Simulation summary

chalcopyrite CuAlTe2(001)/triclinic Nb2Se9(001) interface
functional: r²SCAN+rVV10 with HSE06 band edges
band offset VBM(CuAlTe2) − VBM(Nb2Se9): 0.36 eV
band offset CBM(CuAlTe2) − CBM(Nb2Se9): 0.98 eV

Al1 Bi1 Se1 (P21/m), +1.2% uniaxial strain along [010]
functional: rVV10
strain energy: 0.724 meV per atom
uniaxial stress σ (positive in tension): 0.628 GPa

F1 I2 La1, 2D sheet
functional: HSE06
E_vac − E_CBM: 3.3 eV

C1 La1 Mn1 (P4/nmm)
functional: r²SCAN+rVV10
abs(CQ) for Mn: 27.7 MHz
highest-frequency Mn NQR line: 8.30 MHz
carbon electric field gradient (Vzz): 0.33 ×10²¹ V/m²
EFG asymmetry parameter η at the C site: 0.00

Er1 Nb2 O8 Rb3 (P-3m1)
functional: r2SCAN
effective mass of electrons: 1.10 m_0

Y2RhPd (P4/mmm)
functional: r2SCAN
NN Y–Rh separation: 2.97 angstrom
NN Y–Pd separation: 3.02 angstrom

Au1 Cu1 Si1 Te4 Zn1 (I-4), temperature: 300, bands: hse06, carriers: electrons, doping: 19
functional: phonons at Γ and the response to a field (r²SCAN+rVV10)
total (electronic + ionic) dielectric constant passed to AMSET: 14.8
effective polar-optical-phonon (POP) energy: 15 meV

amorphous In0.42Sn0.27Ge0.18Zr0.13O1.79
functional: r²SCAN+rVV10
remark: a learned potential made the glass
cv (harmonic, 100 K): 0.170 J/g·K
cv (harmonic, 150 K): 0.251 J/g·K
cv (harmonic, 200 K): 0.313 J/g·K
cv (harmonic, 250 K): 0.360 J/g·K
cv (harmonic, 300 K): 0.394 J/g·K
cv (harmonic, 400 K): 0.439 J/g·K

Al2 Ga1 P2 Sb1 (010) surface (Cm), 8.0 Å film
functional: r2SCAN
E_vac − E_CBM: 4.1 eV

Co1 Nd2 O6 Pt1 (P21/c)
functional: r²SCAN+U
average phonon frequency of the Nd atoms: 137 cm-1
average phonon frequency of the Co atoms: 216 cm-1
average phonon frequency of the Pt atoms: 193 cm-1
average phonon frequency of the O atoms: 418 cm-1

ZnTa2N4 (Fd-3m), electrons
functional: r²SCAN with spin–orbit coupling
remark: The undoped crystal's own electrons and holes change the coefficient by 10 μV/K or more up to 10¹⁸ per cm³ at 600 K and up to 10¹⁹ at 900 K, and the second set's often at heavier doping and lower temperature too. Those values hang on the gap, and on giving electrons and holes the same relaxation time. r2SCAN usually makes a gap too narrow. HSE06 gives these bands a gap of 1.10 eV
thermoelectric power at 900 K and a carrier density of 1e+18 cm⁻³: -227 uV/K
thermoelectric power at 900 K and a carrier density of 1e+19 cm⁻³: -305 uV/K
thermoelectric power at 900 K and a carrier density of 1e+20 cm⁻³: -154 uV/K

Sc9In3N2 (P-3m1)
functional: r2SCAN
remark: metallic, and in good metals electrons carry most of the heat
B/G: 1.61
longitudinal wave velocity: 5.89 km/s
S-wave velocity VS: 3.43 km/s
mean sound velocity vm: 3.81 km/s
Debye characteristic temperature: 422 K
minimal lattice thermal conductivity (k_min): 0.99 W/(m·K)

Ag2 Ga1 Pd1 Sc4 (R-3m)
functional: r2SCAN
Sc 3d orbital occupancy per atom: 1.8
Sc 3d-band center vs. EF (occupied states): -1.96 eV
Pd 4d orbital occupancy per atom: 9.3
Pd 4d-band center vs. EF (occupied states): -3.53 eV
Ag 4d orbital occupancy per atom: 9.7
Ag 4d-band center vs. EF (occupied states): -5.53 eV

Ge2 Sr5 (C2/c)
functional: r2SCAN
mean Bader effective charge QB of Sr: 1.18 e
mean Bader effective charge QB of Ge: -2.57 e

B3 C2 Gd2 (Cmmm)
functional: r2SCAN
bulk modulus B: 149 GPa

Si3 Y4 Zr1 (2-1-12) surface (P-31m)
functional: r2SCAN
work function φ: 3.3 eV

ScAu (Pm-3m), dilute Mn solute
functional: r2SCAN
remark: it replaces Au; with a chemical potential of -1.28 eV for the replaced atom
solution energy relative to the elemental solute: 0.14 eV

Au2 Ge1 S4 Zn1 (I-42m)
functional: HSE06
volume per atom: 21 Å³ per atom

At4 Ge1 O12 (P-1), tungsten dopant on an astatine site, site 2i at 0.49 0.78 0.73
functional: DD-RSH-CAM
(−/+) transition level above the valence band: 2.53 eV
(−/+) transition level below the conduction band: 1.57 eV

Fm-3m TbTe(100) on Fm-3m Co(111)
functional: r²SCAN+rVV10
work of separation: 2.04 J/m^2
minimum interfacial distance: 2.58 angstrom
V_CPD: -1.76 eV

cadmium sulfide (CdS) (P63mc)
functional: r²SCAN+rVV10
pressure coefficient dω/dp of the highest optical phonon: 6.7 cm-1/GPa
Grüneisen parameter γi of the highest-wavenumber mode: 1.40
minimum of −∂ln ωi/∂ln V over modes with ωi ≥ 50 cm-1: 0.8
bulk modulus: 63 GPa
measured: CdS (hexagonal, P63mc): bulk modulus = 59 GPa (polycrystal, 293 K)

Hf2 N1 Zr1 (C2)
functional: HSE06
calculated E_gap: 0.0 eV

Al1 Mg3 N4 Sc1 (R-3m)
functional: r2SCAN
volumetric mass density: 3.17 g/cc
formation energy with respect to competing phases: 84 meV per atom
cohesive energy: 4.82 eV/atom

Cs4Al3Ti4BO16 (I-42m)
functional: r2SCAN
calculated E_gap: 4.7 eV

Mn4 Pd15 Sc1 (P4/mmm)
functional: r2SCAN
density of electronic states at εF: 0.74 per eV per atom

Ag2 Au1 S4 Si1 (I-42m)
functional: r2SCAN
lightness in the CIE L*a*b* color space: 46
CIELAB red-green coordinate a*: 3
b*: -13
C*ab: 13

Co1 Mn1 Si2 (P21)
functional: r2SCAN
magnetization M: 0.5 μB per atom

Cd3 La1 Zr2 (P4/mmm)
functional: PBEsol
frequency of the lowest Γ-point optical mode (negative values denote imaginary frequencies): 64.65 cm-1

ZnGeAs2 (P-4m2), at 600 K
functional: r2SCAN
size of cubic forces relative to harmonic forces in per cent for classical thermal motion: 23
percentage share of four-phonon interactions in the scattering of heat-conducting phonons: 17
percentage of lattice thermal conductivity from wave-like tunnelling: 1

Bi2 Nb1 Rh2 Y1 (Pmn21)
functional: r2SCAN
remark: signs depend on the cell's orientation
linear electrooptic coefficient r51 (ionic term): 1.21 pm/V
linear electrooptic coefficient r13 (ionic term): 1.25 pm/V
linear electrooptic coefficient r42 (ionic term): -0.87 pm/V
linear electrooptic coefficient r23 (ionic term): -0.96 pm/V
linear electrooptic coefficient r33 (ionic term): -0.03 pm/V

I-42d AgAlSe2(103) on I-42d CuInSe2(103), fit 2
functional: r²SCAN+rVV10
remark: not checked against measurements
band offset VBM(AgAlSe2) − VBM(CuInSe2): -0.81 eV
band offset CBM(AgAlSe2) − CBM(CuInSe2): 0.95 eV

N2 P1 S3 Sc6 (C2/m)
functional: r2SCAN
ρλ along the worst axis: 34.7 ×10⁻¹⁶ Ω m²